Formula, Symmetry, Method, Result
Co1 Nb1 O6 Ra2, I4/mmm, r²SCAN+U shifted to the HSE06 gap, refractive index at 589 nm (E ⊥ c) 2.39; RI at 589 nm (along c) 2.77
In1 K3 Np2 S6, C2/m, r²SCAN+rVV10 shifted to the HSE06 gap, refractive index at 589 nm for light polarized along b 1.04; refractive index n_a at 589 nm 1.05; refractive index n for 589 nm light polarised normal to (001) 2.24
Ca1 Mn1 Sr1 Te3, Cmcm, r²SCAN+rVV10 shifted to the HSE06 gap, refractive index n_a at 589 nm 2.82; refractive index at 589 nm for light polarized along b 2.77; RI at 589 nm (along c) 2.85
K1 P2 Rb1 Zn2, P-3m1, r²SCAN+rVV10 shifted to the HSE06 gap, refractive index at 589 nm (E ⊥ c) 3.23; RI at 589 nm (along c) 2.31
Cl6 K1 Pb1 V1, P312, r²SCAN+U+rVV10 shifted to the HSE06 gap, refractive index at 589 nm (E ⊥ c) 1.94; RI at 589 nm (along c) 1.80
Cl8 K2 Po1, C2/m, r²SCAN shifted to the HSE06 gap + spin-orbit coupling, refractive index at 589 nm for light polarized along b 1.83; principal refractive index at 589 nm (24° from a) 1.84; 589 nm refractive index for polarization 49° off the c-axis 2.12
K2Pt(CO3)2, C2/m, r²SCAN shifted to the HSE06 gap, 589 nm refractive index for polarization 12° off the c-axis 1.63; principal refractive index at 589 nm (14° from a) 1.71; refractive index at 589 nm for light polarized along b 1.82
C18H16O5S, P-1, r²SCAN+rVV10 shifted to the HSE06 gap, principal refractive index at 589 nm (40° from a) 1.61; refractive index at 589 nm nearly normal to the ac plane 1.91; 589 nm refractive index for polarization 34° off the c-axis 2.11
Cl11 Cs1 Nb4, Pmma, r²SCAN shifted to the HSE06 gap, refractive index n_a at 589 nm 1.52; refractive index at 589 nm for light polarized along b 2.56; RI at 589 nm (along c) 1.90
Rb2ZnGe, Cmcm, r²SCAN shifted to the HSE06 gap, refractive index n_a at 589 nm 3.58; refractive index at 589 nm for light polarized along b 5.29; RI at 589 nm (along c) 4.64
Cr3 Mn3 O16 W2, P1, r²SCAN+U shifted to the HSE06 gap, 589 nm refractive index for polarization 11° off the c-axis 2.53; index of refraction at 589 nm along a principal axis tilted 50° from b 2.71; principal refractive index at 589 nm (23° from a) 2.79
Cd1 O6 Pd1 Pt2, Cmmm, r²SCAN shifted to the HSE06 gap, refractive index n_a at 589 nm 2.97; refractive index at 589 nm for light polarized along b 3.02; RI at 589 nm (along c) 3.21